- P21/c MoO2(010) on P4/nmm LaSF(001), fit 2: r2SCAN+rVV10 closest atomic contact across the interface 2.26 Å, dipole-induced potential shift at the interface -0.0761 eV